Computed values

## ordered Te3BrCl (P-1)
r2SCAN+D4 results
volume of the unit cell: 354.0 Å³
number of atoms in the cell: 10
volume per atom: 35.40 Å³

## V6PdSn (Pm-3)
DFT (r2SCAN) results
volume of the unit cell (Z = 1): 118.2 Å³
volume per atom: 14.77 Å³

## HgPbSn2Te4 (P2/m)
hybrid DFT (HSE06) results
volume of the unit cell (8 atoms): 253.1 Å³

## reidite (zirconium(IV) silicate) (I4_1/a)
PET-OMAD-S (machine-learned potential) results
volume of the unit cell: 234.6 Å³
number of atoms in the cell: 24